Computed values

| formula | space group | functional | result |
|---|---|---|---|
| Y3MgSc3S8 | R-3m | r2SCAN | luminous transmittance T_lum for a 10 nm thin film 87 %; width of the photon-energy range with hyperbolic dispersion 0.00 eV; mean ε2 over 800–2500 nm (interband only, no Drude term) 2.8 |
| Ba₆AuZn₅ | Cmmm, orthorhombic | r2SCAN | luminous transmittance T_lum for a 10 nm thin film 36 %; width of the photon-energy range with hyperbolic dispersion 0.00 eV; mean ε2 over 800–2500 nm (interband only, no Drude term) 20 |
| La₆NSe₃S₂ | C2/m, monoclinic | r2SCAN+rVV10 | luminous transmittance T_lum for a 10 nm thin film 81 %; width of the photon-energy range with hyperbolic dispersion 0.00 eV; mean ε2 over 800–2500 nm (interband only, no Drude term) 29 |
| Li₄Si₂H | Cmmm, orthorhombic | r2SCAN | luminous transmittance T_lum for a 10 nm thin film 51 %; width of the photon-energy range with hyperbolic dispersion 0.99 eV; mean ε2 over 800–2500 nm (interband only, no Drude term) 2.0 |
| 3C-elemental silver | - | r2SCAN | luminous transmittance T_lum for a 10 nm thin film 60 %; mean ε2 over 800–2500 nm (interband only, no Drude term) 0.00 |
| Sc3HfPt4 | Pmmm | r2SCAN | luminous transmittance T_lum for a 10 nm thin film 56 %; width of the photon-energy range with hyperbolic dispersion 0.00 eV; mean ε2 over 800–2500 nm (interband only, no Drude term) 15 |